Calculated properties

rocksalt ZnTe (Fm-3m, no. 225) was studied in DFT-LDA, where its unit cell volume equals 178.6 Å³, its number of atoms in the cell equals 8 and its volume per atom equals 22.32 Å³.